ordered La3IrSe1.5S0.5 (C2/m) by r2SCAN+rVV10 -> energy above the ground-state hull 5 meV per atom, cohesion energy 6.11 eV/atom, electronic DOS g(E_F) 0.57 per eV per atom, bare linear specific-heat coefficient γ_b 7.98 mJ/(mol K²), calculated density 7.46 g cm⁻³, energy of formation including the spin-orbit interaction -1.789 eV/atom